r²SCAN gives InAl3O6 [R-3] a volume of the unit cell (hexagonal axes) of 301.5 Å³ and a number of formula units Z of 3. r²SCAN predicts that Zr₅Sn₃O₁₆ [P1, no. 1] has a cell volume of 268.3 Å³ and a number of formula units Z of 1.